Crystal; Symmetry; Functional; Remark; Result
tetragonal HfZrNi2Sn2; P-4m2, #115; DFT (LDA); -; unit cell volume (6 atoms) 108.3 Å³
W2AlC; P63/mmc; optB88-vdW; -; "unit cell volume 106.6 Å³; number of formula units Z 2"
tetragonal YSc2Al; P4/mmm, #123; DFT-r2SCAN; -; "unit cell volume 94.92 Å³; number of formula units Z 1; volume per atom 23.73 Å³"
rhombohedral Cs3Rb2CuBiSb; R3m, #160; PET-OMat-S (machine-learned potential); -; "unit cell volume (hexagonal axes, 24 atoms) 1076 Å³; volume per atom 44.84 Å³"
monoclinic K6AuH2F3; C2/m, #12; DFT-r2SCAN; -; "unit cell volume (24 atoms) 552.5 Å³; volume per atom 23.02 Å³"
B1 strontium monoselenide; -; SCAN; -; "unit cell volume 246.2 Å³; number of formula units Z 4"
monoclinic RuIrO3; Pm, #6; DFT-r2SCAN; -; unit cell volume (Z = 14) 770.7 Å³
LiRhF4; Cmmm; DFT-r2SCAN; -; unit cell volume (Z = 2) 133.7 Å³
monoclinic La2TaNbO8; C2, #5; SevenNet-l3i5 (machine-learned potential); -; unit cell volume (24 atoms) 340.2 Å³
rhombohedral Ca2F3Cl; R3m, #160; PET-MAD-S 1.6 (machine-learned potential); -; unit cell volume (hexagonal axes, 18 atoms) 301.9 Å³
tetragonal RuNi5Cu4; P4/mmm, #123; SOGGA; -; "unit cell volume 109.6 Å³; number of atoms in the cell 10; volume per atom 10.96 Å³"
tetragonal ScTiCu4Al2; P4/mmm, #123; DFT-r2SCAN; -; unit cell volume (Z = 1) 111.6 Å³
SrCu2Al2O6; I4/mcm; MACE-MPA-0 (machine-learned potential); -; "unit cell volume 622.4 Å³; number of formula units Z 4"
hexagonal ScMn6Sn6; P6/mmm, #191; PET-OMat-S (machine-learned potential); -; "unit cell volume 227.7 Å³; number of formula units Z 1"
trigonal Eu2Be3SiP2; P3m1, #156; DFT-r2SCAN; -; unit cell volume (8 atoms) 142.1 Å³
orthorhombic TaNb3P4; Cmmm, #65; PET-MAD-S 1.6 (machine-learned potential); doubtful: it relaxed to a cell whose proportions differ from the given one's by over 8%; "unit cell volume 259.3 Å³; number of formula units Z 2"